DFT results

formula, symmetry, theory, remark, result
hexagonal PaRb2Se6Ta, "P63mc, no. 186", r2SCAN, -, net magnetic moment 0.00 μB per formula unit
monoclinic FO4Sb3, "P2/c, no. 13", r2SCAN+rVV10, -, net magnetic moment 0.00 μB/formula unit
GaAlS3, Pnma, HSE06, -, net moment per formula unit 0.00 μB
AuCd-type MoPt, -, PBE, -, magnetic moment 0.00 μB/formula unit
rhombohedral Ca2CoPt3, "R-3m, no. 166", PBEsol, not the ground state, magnetic moment 1.60 μB/formula unit
tetragonal GaTeTi, "I4/mmm, no. 139", r2SCAN, -, total magnetization 0.00 μB per formula unit
monoclinic OsTe3V, "P21/m, no. 11", r2SCAN+rVV10, -, magnetic moment 0.00 μB per formula unit
LiCoF4, I41/amd, PBE0, another spin order may be lower, magnetic moment 4.00 μB/formula unit
orthorhombic CoCs2Ni2S4, "Fmmm, no. 69", r2SCAN0, another spin order may be lower, magnetic moment 1.00 μB/formula unit
norbergite-type BFe3O6, -, HSE06, -, magnetic moment 0.00 μB/formula unit
Ti7V2PbSnC8, P3m1, r2SCAN, the magnetic order is undecided, net magnetic moment 0.39 μB per formula unit
monoclinic C5H4OS2, "P21, no. 4", revPBE+D3, -, net magnetic moment 0.00 μB per formula unit